[r2SCAN+rVV10] Ag2SbAsTe4 (P2/m): colour CIELAB (L*) = 90, colour CIELAB (a*) = -1, colour CIELAB (b*) = -2, colour CIELAB (C*) = 2